Calculated properties

Pd12Cu3Sn4 (space group P63/m) | r²SCAN | theoretical density: 11.02 g/cm3 | energy above the convex hull of competing phases: 37 meV/atom | E_coh: 4.28 eV/atom | density of states at the Fermi level: 0.35 per eV per atom
TaTi3C4 (space group Pm-3m), B substituting for C (next to 2 Ta and 4 Ti), 1 in 16 | LDA | density of states within about 0.4 eV of the Fermi energy: 0.252 states/eV per atom
ZrO2 (space group #137), cobalt in an interstitial position | HSE (remark: further charges may be stable) | 0–0 transition energy for hole capture starting from charge state +1: 3.29 eV | relaxation energy E_rel (hole capture, initial charge +1): 0.96 eV | mean phonon energy of the q → q + 1 hole-capture transition with q = +1: 60 meV | lower bound on the Huang–Rhys factor S for hole capture in charge state +1: 15.9 | ΔEb (classical, nonradiative hole capture, q = +1): 1.42 eV | peak emission energy Eem for hole capture at charge +1 (if radiative): 2.33 eV
Pd6Pt3Zn (space group #11) | r²SCAN | average Pd Bader charge: -0.01 e | average Pt Bader charge: -0.16 e | average Zn Bader charge: 0.56 e
Li3Ca2RuO6 (space group #12), 99Ru Mössbauer effect | r²SCAN | Ru isomer shift relative to Ru metal: 0.03 mm/s | Ru quadrupole coupling constant: 0.17 mm/s | principal EFG component Vzz at the Ru site: 2.15 ×10²¹ V/m² | electric field gradient asymmetry η at the ruthenium nucleus: 0.48
Y5ScPt6 (space group C2/m), neutral Y vacancy (next to 8 Pt, 2 Sc and 4 Y), 24-atom cell, from the pure elements | PET-OMat-S (machine-learned potential) | formation enthalpy: 2.06 eV
tetragonal SrSnO3 (space group #140), nitrogen at the oxygen position, site 4a at 0 0 0.25 | r2SCAN with HSE06 band edges | 0–0 transition energy for hole capture starting from charge state -1: 2.32 eV | relaxation energy E_rel (hole capture, initial charge -1): 1.04 eV | mean phonon energy of the q → q + 1 hole-capture transition with q = -1: 46 meV | lower bound on the Huang–Rhys factor S for hole capture in charge state -1: 22.3 | ΔEb (classical, nonradiative hole capture, q = -1): 0.40 eV | peak emission energy Eem for hole capture at charge -1 (if radiative): 1.28 eV
CsRbZnI4 (space group #11) | r2SCAN+rVV10 | V/N: 43.4 Å³/atom
hexagonal Mn3Sn (space group P63/mmc) | r²SCAN | compressive thermal stress along a per unit temperature rise in a fixed cell at 300 K: 3.7 MPa/K | compressive thermal stress along b per unit temperature rise in a fixed cell at 300 K: 3.7 MPa/K | compressive thermal stress along c per unit temperature rise in a fixed cell at 300 K: 3.7 MPa/K
Au (110)/KNdS2 (10-14) interface | r2SCAN+rVV10 (remark: this method failed a lab check: work of separation) | work of separation (WoS): 1.28 J m⁻²
α-KHF2 (space group I4/mcm) | r²SCAN | elastic stiffness C11: 55.6 GPa | elastic stiffness C12: 27.4 GPa | elastic stiffness C13: 17.9 GPa | elastic stiffness C33: 49.9 GPa | elastic stiffness C44: 12.9 GPa | elastic stiffness C66: 24.0 GPa
Zr3N4 (100)/ZnO (10-10) interface | r2SCAN+rVV10 | work of separation (WoS): 2.31 J m⁻² | d_min (film–substrate): 2.00 angstrom | interface dipole barrier: -0.667 eV
Hf3Cu4Sn4 (space group #121) | r²SCAN | lightness in the CIE L*a*b* color space: 75 | CIELAB a*: 4 | CIELAB b*: 1 | C*ab: 4
VMnFeSi (space group F-43m) | r²SCAN | bulk modulus divided by modulus of rigidity: 1.61 | compressional wave velocity: 8.39 km s⁻¹ | shear-wave speed cs: 4.89 km s⁻¹ | mean sound velocity vm: 5.43 km s⁻¹ | ΘD: 729 K | minimum lattice thermal conductivity κ_min: 2.1 W/mK
SrSiN2 (space group #33) | r2SCAN shifted to the HSE06 gap | n(0): 2.10 | ε∞: 4.41 | n(589 nm): 2.15 | static electronic birefringence: 0.027 | birefringence at 589 nm: 0.033 | Abbe number Vd: 29
ZnIn3AsSe4 (space group #1) | r2SCAN+rVV10 and r2SCAN (remark: signs depend on the cell's orientation) | piezoelectric charge coefficient d21: 0.0 pC/N | piezoelectric charge coefficient d22: 0.4 pC/N | piezoelectric charge coefficient d23: 0.5 pC/N | piezoelectric charge coefficient d24: 0.5 pC/N | piezoelectric charge coefficient d25: 3.6 pC/N | piezoelectric charge coefficient d26: 3.9 pC/N
PbY3O6 (space group #148) | r²SCAN | average Pb Bader charge: 1.69 e | average Y Bader charge: 2.22 e | average O Bader charge: -1.39 e
Pd5Pt2Ga3 (space group #12) | r²SCAN | unscreened plasma energy of the conduction electrons: 3.76 eV | minimum unscreened plasma energy over polarizations: 2.77 eV | −Re(ε)/Im(ε) at a wavelength of 633 nm: 0.27 | solar energy absorption of an opaque layer: 37 % | T_lum (film thickness 10 nm): 22 % | spectral extent of optical hyperbolicity: 0.00 eV
TlAc(SeO4)2 (space group C2/m) | r²SCAN | electron band mass: 0.68 m₀
Mg6RhPd2 (space group #164) | r²SCAN | ε2^inter(3 eV): 8.4 | ε2^inter(5 eV): 4.0
Li2BaMg2Si2 (space group #166) | r²SCAN | ρ × λ (worst axis): 313 ×10⁻¹⁶ Ω m²
Sc2Al3 (space group #43) | r2SCAN, from the Fermi surface | directionally averaged Drude plasma energy: 3.18 eV
Li6AsS5At (space group P1) | r2SCAN shifted to the HSE06 gap | n(0): 2.06 | ε∞: 4.23 | n(589 nm): 2.14 | static electronic birefringence: 0.016 | birefringence at 589 nm: 0.019 | direct absorption onset at α = 1 μm⁻¹: 3.36 eV
S0.53Te0.27Si0.2 glass | r2SCAN+rVV10 (remark: a learned potential made the glass; its conductivities tend to be high) | Cahill-Watson-Pohl minimum thermal conductivity at T = 300 K: 0.28 W/mK | high-temperature minimum thermal conductivity (Cahill model): 0.28 W/mK | longitudinal acoustic (LA) sound velocity vLA: 2.38 km s⁻¹ | shear wave speed: 1.27 km s⁻¹
HfTi3In2C2 (space group #156) | r²SCAN | reflectance at a wavelength of 450 nm: 47 % | reflectance at a wavelength of 550 nm: 52 % | reflectance at a wavelength of 633 nm: 52 % | reflectance at a wavelength of 650 nm: 51 %
SrRhAl2 (space group Cmcm) | r²SCAN | g(EF): 0.49 per eV per atom
NaAlTe2 (space group #140) | the RPA on formation and cohesion (on r2SCAN's orbitals) | cohesive energy E_coh from ACFDT-RPA: 3.05 eV/atom | E_f (RPA): -0.89 eV/atom
ZrGeTeSe3 (space group Cmc21) | r2SCAN+rVV10 | K0: 27 GPa
silicon yttrium oxynitride glass (Si0.78Y0.22O0.374N1.011) | r2SCAN+rVV10 (remark: a learned potential made the glass) | Born effective charge averaged over N atoms: -2.50 e | Born effective charge averaged over O atoms: -2.15 e | Born effective charge averaged over Si atoms: 3.21 e | Born effective charge averaged over Y atoms: 3.69 e
Pd4Pt3Ga (space group #12) | r²SCAN | 4d-projected local density of states at the Fermi level per eV per palladium atom: 1.12 | 5d-projected local density of states at the Fermi level per eV per platinum atom: 1.29 | 4s-projected local density of states at the Fermi level per eV per gallium atom: 0.039 | 4p-projected local density of states at the Fermi level per eV per gallium atom: 0.22
Hf2NiRh (space group #11) | r²SCAN | V/N: 16.9 Å³/atom
SnS2 (space group I-42d) | r2SCAN+rVV10 | V/N: 27.0 Å³/atom